Computed values

Na2Li2HfTe4 (space group C2/m) was studied in DFT-r2SCAN, where its volume equals 28.0 Å³/atom.

Within r²SCAN+rVV10, from the elastic constants, Tl2Cu2HfTe4 (space group C222) is found to have a longitudinal sound speed of a polycrystal of 2.57 km/s, a shear sound speed of a polycrystal of 1.33 km/s and a Debye temperature from the elastic constants of 143 K.

Within DFT-r2SCAN, CaThF6 (space group I213) is found to have an energy of formation of -4.30 eV/atom.

Within LDA, of the electrons alone, at long wavelengths, Na5LuW4O16 (space group C2/m) is found to have a refractive index of 1.762 and a birefringence of 0.119.

CaNdMg4Sb4 (space group P-3m1) was studied in r²SCAN+rVV10 (remark: 4f moments left out), where its net moment equals 0.00 μB/atom.

Within DFT-PBEsol, MgHgS2 (space group P-4m2) (-2.4% biaxial strain in the (001) plane) (remark: doubtful) is found to have a static permittivity of 12.4.

K5AgBi2 (space group P63/mmc) was studied in PET-MAD, harmonic (on a structure that the potential relaxed and DFT didn't), where its lowest optical phonon at Γ (negative if imaginary) by a learned potential equals -6 cm⁻¹, its highest phonon at Γ without the LO shift by a learned potential equals 177 cm⁻¹, its lowest phonon among the waves that double the cell (negative if imaginary) by a learned potential equals -18 cm⁻¹, its most imaginary phonon (negative, or 0 if there is none) by a learned potential equals -18 cm⁻¹ and its top of the phonon spectrum by a learned potential equals 177 cm⁻¹.

Within r²SCAN+rVV10, AlSeCl (space group Pmn21) is found to have an energy of formation of -1.38 eV/atom.

Within DFT-r2SCAN, Ag(HF2)F2 (space group C2/m) is found to have a net moment of 0.00 μB/atom.

CdGe5Te6 (space group R3m) (no spin) was studied in r²SCAN+rVV10, where its volume equals 28.1 Å³/atom.

Within r²SCAN+rVV10, MgCdGe2P4 (space group I-4) is found to have a density of 3.82 g/cm³, an energy above competing phases of 4 meV/atom and a cohesive energy of 3.46 eV/atom.

CaHfF6 (space group P-31c) was studied in DFT-r2SCAN, where its density equals 4.07 g/cm³ and its cohesive energy equals 5.84 eV/atom.